Computed values

compound	space group	system	method	remark	result
filled skutterudite ThOs₄As₁₂	-	conduction-band electrons	HSE06 + spin-orbit coupling	-	Seebeck coefficient at 900 K and a carrier concentration of 1e+18 cm⁻³ 132 μV/K; Seebeck coefficient at 900 K and a carrier concentration of 1e+19 cm⁻³ -368 μV/K; Seebeck coefficient at 900 K and a carrier concentration of 1e+20 cm⁻³ -373 μV/K; Seebeck coefficient at 900 K and a carrier concentration of 1e+21 cm⁻³ -185 μV/K
La₂Mo₂O₉	P1	conduction-band electrons	HSE06 + spin-orbit coupling	The electrons are so heavy that they may hop rather than move in bands, which the calculation assumes	Seebeck coefficient at 900 K and a carrier concentration of 1e+18 cm⁻³ -791 μV/K; Seebeck coefficient at 900 K and a carrier concentration of 1e+19 cm⁻³ -592 μV/K; Seebeck coefficient at 900 K and a carrier concentration of 1e+20 cm⁻³ -394 μV/K; Seebeck coefficient at 900 K and a carrier concentration of 1e+21 cm⁻³ -198 μV/K
BaMgSe₂	Cmcm	hole carriers	HSE06 + spin-orbit coupling	-	Seebeck coefficient at 900 K and a carrier concentration of 1e+18 cm⁻³ 675 μV/K; Seebeck coefficient at 900 K and a carrier concentration of 1e+19 cm⁻³ 478 μV/K; Seebeck coefficient at 900 K and a carrier concentration of 1e+20 cm⁻³ 285 μV/K; Seebeck coefficient at 900 K and a carrier concentration of 1e+21 cm⁻³ 124 μV/K
K₂AgBi	Cmcm	hole carriers	r²SCAN + spin-orbit coupling	The undoped crystal's own electrons and holes change the coefficient by 10 μV/K or more up to 10¹⁸ per cm³ at 900 K, and the second set's often at heavier doping and lower temperature too. Those values hang on the gap, and on giving electrons and holes the same relaxation time. r2SCAN usually makes a gap too narrow. HSE06 gives these bands a gap of 1.12 eV	Seebeck coefficient at 900 K and a carrier concentration of 1e+18 cm⁻³ 516 μV/K; Seebeck coefficient at 900 K and a carrier concentration of 1e+19 cm⁻³ 563 μV/K; Seebeck coefficient at 900 K and a carrier concentration of 1e+20 cm⁻³ 369 μV/K; Seebeck coefficient at 900 K and a carrier concentration of 1e+21 cm⁻³ 177 μV/K
Bi₂Ge₃Te₆	R3̄m	conduction-band electrons	r²SCAN + spin-orbit coupling	The undoped crystal's own electrons and holes change the coefficient by 10 μV/K or more up to 10¹⁹ per cm³ at 300 K, up to 10¹⁹ at 600 K and up to 10²⁰ at 900 K, and the second set's often at heavier doping and lower temperature too. Those values, of which some even have their sign reversed, hang on the gap, and on giving electrons and holes the same relaxation time. r2SCAN usually makes a gap too narrow. HSE06 gives these bands a gap of 0.19 eV	Seebeck coefficient at 900 K and a carrier concentration of 1e+20 cm⁻³ -84 μV/K; Seebeck coefficient at 900 K and a carrier concentration of 1e+21 cm⁻³ -125 μV/K
Sr₅Sn₃	I4/mcm	conduction-band electrons	r²SCAN + spin-orbit coupling	The undoped crystal's own electrons and holes change the coefficient by 10 μV/K or more up to 10²⁰ per cm³ at 300 K, up to 10²⁰ at 600 K and up to 10²⁰ at 900 K, and the second set's often at heavier doping and lower temperature too. Those values hang on the overlap, and on giving electrons and holes the same relaxation time. r2SCAN can close a real gap. HSE06 gives these bands no gap	Seebeck coefficient at 900 K and a carrier concentration of 1e+18 cm⁻³ -66 μV/K; Seebeck coefficient at 900 K and a carrier concentration of 1e+19 cm⁻³ -67 μV/K; Seebeck coefficient at 900 K and a carrier concentration of 1e+20 cm⁻³ -72 μV/K; Seebeck coefficient at 900 K and a carrier concentration of 1e+21 cm⁻³ -68 μV/K
MgNiO₃	R3̄	hole carriers	r²SCAN+U + spin-orbit coupling	-	Seebeck coefficient at 900 K and a carrier concentration of 1e+18 cm⁻³ 904 μV/K; Seebeck coefficient at 900 K and a carrier concentration of 1e+19 cm⁻³ 709 μV/K; Seebeck coefficient at 900 K and a carrier concentration of 1e+20 cm⁻³ 510 μV/K; Seebeck coefficient at 900 K and a carrier concentration of 1e+21 cm⁻³ 312 μV/K
SrAg₂GeS₄	I222	hole carriers	r²SCAN + spin-orbit coupling	The undoped crystal's own electrons and holes change the coefficient by 10 μV/K or more up to 10¹⁸ per cm³ at 900 K, and the second set's often at heavier doping and lower temperature too. Those values hang on the gap, and on giving electrons and holes the same relaxation time. r2SCAN usually makes a gap too narrow. HSE06 gives these bands a gap of 1.41 eV	Seebeck coefficient at 900 K and a carrier concentration of 1e+18 cm⁻³ 496 μV/K; Seebeck coefficient at 900 K and a carrier concentration of 1e+19 cm⁻³ 349 μV/K; Seebeck coefficient at 900 K and a carrier concentration of 1e+20 cm⁻³ 167 μV/K
KCuS	Pnma	conduction-band electrons	r²SCAN + spin-orbit coupling	-	Seebeck coefficient at 900 K and a carrier concentration of 1e+18 cm⁻³ -606 μV/K; Seebeck coefficient at 900 K and a carrier concentration of 1e+19 cm⁻³ -408 μV/K; Seebeck coefficient at 900 K and a carrier concentration of 1e+20 cm⁻³ -221 μV/K; Seebeck coefficient at 900 K and a carrier concentration of 1e+21 cm⁻³ -90 μV/K
Na₅GaGe₂	P2₁/m	hole carriers	r²SCAN + spin-orbit coupling	The undoped crystal's own electrons and holes change the coefficient by 10 μV/K or more up to 10¹⁹ per cm³ at 600 K and up to 10²⁰ at 900 K, and the second set's often at heavier doping and lower temperature too. Those values, of which some even have their sign reversed, hang on the gap, and on giving electrons and holes the same relaxation time. r2SCAN usually makes a gap too narrow. HSE06 gives these bands a gap of 0.38 eV	Seebeck coefficient at 900 K and a carrier concentration of 1e+18 cm⁻³ -187 μV/K; Seebeck coefficient at 900 K and a carrier concentration of 1e+19 cm⁻³ -15 μV/K; Seebeck coefficient at 900 K and a carrier concentration of 1e+20 cm⁻³ 338 μV/K; Seebeck coefficient at 900 K and a carrier concentration of 1e+21 cm⁻³ 177 μV/K
CaZrV₂O₈	I4̄m2	hole carriers	r²SCAN + spin-orbit coupling	-	Seebeck coefficient at 900 K and a carrier concentration of 1e+18 cm⁻³ 863 μV/K; Seebeck coefficient at 900 K and a carrier concentration of 1e+19 cm⁻³ 665 μV/K; Seebeck coefficient at 900 K and a carrier concentration of 1e+20 cm⁻³ 467 μV/K; Seebeck coefficient at 900 K and a carrier concentration of 1e+21 cm⁻³ 272 μV/K
Pb₆Se₅	C2/m	hole carriers	HSE06 + spin-orbit coupling	-	Seebeck coefficient at 900 K and a carrier concentration of 1e+18 cm⁻³ -10 μV/K; Seebeck coefficient at 900 K and a carrier concentration of 1e+19 cm⁻³ -9 μV/K; Seebeck coefficient at 900 K and a carrier concentration of 1e+20 cm⁻³ -1 μV/K; Seebeck coefficient at 900 K and a carrier concentration of 1e+21 cm⁻³ 40 μV/K
tetragonal SrTiO₃	-	hole carriers	r²SCAN + spin-orbit coupling	-	Seebeck coefficient at 900 K and a carrier concentration of 1e+18 cm⁻³ 849 μV/K; Seebeck coefficient at 900 K and a carrier concentration of 1e+19 cm⁻³ 650 μV/K; Seebeck coefficient at 900 K and a carrier concentration of 1e+20 cm⁻³ 452 μV/K; Seebeck coefficient at 900 K and a carrier concentration of 1e+21 cm⁻³ 255 μV/K
Ba₃MgPtO₆	R3̄c	conduction-band electrons	HSE06 + spin-orbit coupling	The electrons are so heavy that they may hop rather than move in bands, which the calculation assumes	Seebeck coefficient at 900 K and a carrier concentration of 1e+18 cm⁻³ -860 μV/K; Seebeck coefficient at 900 K and a carrier concentration of 1e+19 cm⁻³ -662 μV/K; Seebeck coefficient at 900 K and a carrier concentration of 1e+20 cm⁻³ -463 μV/K; Seebeck coefficient at 900 K and a carrier concentration of 1e+21 cm⁻³ -264 μV/K
P₂S₇	P1̄	hole carriers	HSE06 + spin-orbit coupling	-	Seebeck coefficient at 900 K and a carrier concentration of 1e+18 cm⁻³ 744 μV/K; Seebeck coefficient at 900 K and a carrier concentration of 1e+19 cm⁻³ 546 μV/K; Seebeck coefficient at 900 K and a carrier concentration of 1e+20 cm⁻³ 348 μV/K; Seebeck coefficient at 900 K and a carrier concentration of 1e+21 cm⁻³ 159 μV/K
paraelectric SrBi₂Ta₂O₉	I4/mmm	conduction-band electrons	r²SCAN + spin-orbit coupling	-	Seebeck coefficient at 900 K and a carrier concentration of 1e+18 cm⁻³ -663 μV/K; Seebeck coefficient at 900 K and a carrier concentration of 1e+19 cm⁻³ -465 μV/K; Seebeck coefficient at 900 K and a carrier concentration of 1e+20 cm⁻³ -269 μV/K; Seebeck coefficient at 900 K and a carrier concentration of 1e+21 cm⁻³ -91 μV/K